Calculated properties

Within r2SCAN+rVV10, quasi-harmonic to first order, at constant pressure, with the electrons' part, if any, ZnLi4P2 (space group I212121, #24) is found to have a heat capacity at constant pressure at 300 K by r2SCAN of 153.3 J/(mol K).
Ba3Cr2MoO9 (space group P63/mmc) was studied in r2SCAN, quasi-harmonic to first order, at constant pressure, with the electrons' part, if any, where its heat capacity at constant pressure at 300 K by r2SCAN equals 302 J/(mol K).
Within r2SCAN, quasi-harmonic to first order, at constant pressure, with the electrons' part, if any, Cu3Nb (space group Cmcm, #63) is found to have a heat capacity at constant pressure at 300 K by r2SCAN of 97.2 J/(mol K).
Within r2SCAN, quasi-harmonic to first order, at constant pressure, with the electrons' part, if any, Zr2HfN4 (space group Fd-3m, #227) is found to have a heat capacity at constant pressure at 300 K by r2SCAN of 135.1 J/(mol K).
ZrScN2 (space group P4/mmm, #123) was studied in r2SCAN, quasi-harmonic to first order, at constant pressure, with the electrons' part, if any, where its heat capacity at constant pressure at 300 K by r2SCAN equals 78.4 J/(mol K).
SmNbO4 (space group C2/c) was studied in r2SCAN, quasi-harmonic to first order, at constant pressure, with the electrons' part, if any, where its heat capacity at constant pressure at 300 K by r2SCAN equals 117.6 J/(mol K).
Within r2SCAN, quasi-harmonic to first order, at constant pressure, with the electrons' part, if any, CaPdO3 (space group Cmcm) is found to have a heat capacity at constant pressure at 300 K by r2SCAN of 96.0 J/(mol K).
Within r2SCAN, quasi-harmonic to first order, at constant pressure, with the electrons' part, if any, ZnSc2N (space group Cmcm, #63) is found to have a heat capacity at constant pressure at 300 K by r2SCAN of 88.0 J/(mol K).
KNa4Ca4As4O16F (space group P1, #1) was studied in r2SCAN, quasi-harmonic to first order, at constant pressure, with the electrons' part, if any, where its heat capacity at constant pressure at 300 K by r2SCAN equals 600 J/(mol K).
Within r2SCAN, quasi-harmonic to first order, at constant pressure, with the electrons' part, if any, MgZn4S5 (space group P3m1) is found to have a heat capacity at constant pressure at 300 K by r2SCAN of 225 J/(mol K).
Measurements on Cu0.5Ni0.5 (alloy, Fm-3m) find a heat capacity of 24 J/(mol K) (nominal 50/50 alloy). Within r2SCAN, quasi-harmonic to first order, at constant pressure, with the electrons' part, if any, L10 CuNi is found to have a heat capacity at constant pressure at 300 K by r2SCAN of 49.0 J/(mol K).
Hf5Si4 (space group P41212, #92) was studied in r2SCAN, quasi-harmonic to first order, at constant pressure, with the electrons' part, if any, where its heat capacity at constant pressure at 300 K by r2SCAN equals 207.9 J/(mol K).
Ti4LiN5 (space group I4/m, #87) was studied in r2SCAN, quasi-harmonic to first order, at constant pressure, with the electrons' part, if any, where its heat capacity at constant pressure at 300 K by r2SCAN equals 186 J/(mol K).
RhNbGe (space group F-43m, #216) was studied in r2SCAN+rVV10, quasi-harmonic to first order, at constant pressure, with the electrons' part, if any, where its heat capacity at constant pressure at 300 K by r2SCAN equals 69.9 J/(mol K).
Within r2SCAN, quasi-harmonic to first order, at constant pressure, with the electrons' part, if any, Os12GeSi11 (space group P3, #143) is found to have a heat capacity at constant pressure at 300 K by r2SCAN of 523 J/(mol K).
In3Tm2 (space group P4/m, #83) was studied in r2SCAN, quasi-harmonic to first order, at constant pressure, with the electrons' part, if any, where its heat capacity at constant pressure at 300 K by r2SCAN equals 128.0 J/(mol K).
Experimentally, GeSe (Pnma) has a heat capacity of 11.949 cal/(mol K) (298 K). Within r2SCAN+rVV10, quasi-harmonic to first order, at constant pressure, with the electrons' part, if any, rhombohedral GeSe (space group R3m) is found to have a heat capacity at constant pressure at 300 K by r2SCAN of 48.8 J/(mol K).
Within r2SCAN, quasi-harmonic to first order, at constant pressure, with the electrons' part, if any, Zn4YCa3 (space group P4/mmm, #123) is found to have a heat capacity at constant pressure at 300 K by r2SCAN of 200.8 J/(mol K).
Within r2SCAN, quasi-harmonic to first order, at constant pressure, with the electrons' part, if any, TbB12 (space group Fm-3m) is found to have a heat capacity at constant pressure at 300 K by r2SCAN of 170 J/(mol K).
SnZrO4 (space group Pmmm, #47) was studied in r2SCAN, quasi-harmonic to first order, at constant pressure, with the electrons' part, if any, where its heat capacity at constant pressure at 300 K by r2SCAN equals 114.0 J/(mol K).
Zr4HfN4 (space group I4/m, #87) was studied in r2SCAN, quasi-harmonic to first order, at constant pressure, with the electrons' part, if any, where its heat capacity at constant pressure at 300 K by r2SCAN equals 187.2 J/(mol K).
anti-Th3P4-type Bi3Tb4 was studied in r2SCAN+rVV10, quasi-harmonic to first order, at constant pressure, with the electrons' part, if any, where its heat capacity at constant pressure at 300 K by r2SCAN equals 178.5 J/(mol K).
Nd2Cd3Zn3Ge3 (space group P-62m) was studied in r2SCAN, quasi-harmonic to first order, at constant pressure, with the electrons' part, if any, where its heat capacity at constant pressure at 300 K by r2SCAN equals 274 J/(mol K).
Mg2GeSiP4 (space group I-4, #82) was studied in r2SCAN, quasi-harmonic to first order, at constant pressure, with the electrons' part, if any, where its heat capacity at constant pressure at 300 K by r2SCAN equals 170.4 J/(mol K).